In7GaO12 (space group R-3) was studied in the study of doping limits (r²SCAN, against HSE06's band edges), where its p-type Fermi-level pinning energy above the valence-band maximum equals 1.13 eV and its n-type dopability limit below the conduction-band minimum (CBM) equals -2.00 eV.